First-principles data

crystal  space group  functional  E_RPA − E_RPA(other polymorph) [meV atom⁻¹]
brannerite-type MgV2O6  C2/m  the RPA on two polymorphs (on r2SCAN's orbitals)  -14